First-principles data

Ga2AgCuO4 [No. 10] / GGA-PBEsol / unit cell volume 91.49 Å³ / number of atoms in the cell 8
Al2CuAg [No. 139] / r²SCAN-L / cell volume (Z = 2) 119.5 Å³
MnFeIr2Co2In2 [I222] / r²SCAN / unit cell volume (Z = 4) 467.4 Å³
InTeO3Cl [No. 14] / r²SCAN+rVV10 / volume of the conventional unit cell (Z = 4) 392.6 Å³
Sr3In2Bi4 [C2/c] / r²SCAN+rVV10 / conventional cell volume (Z = 4) 1310 Å³
Hf2SiGe [Pmn21] / GGA-PBEsol / unit cell volume 137.8 Å³ / number of formula units Z 2 / volume per atom 17.22 Å³
Sn2Cu2Pd [No. 187] / PET-OMat-S (machine-learned potential) / unit-cell volume 92.80 Å³ / number of formula units Z 1
Ni3PtCo2 [No. 38] / GGA-PBEsol / unit cell volume (Z = 2) 136.2 Å³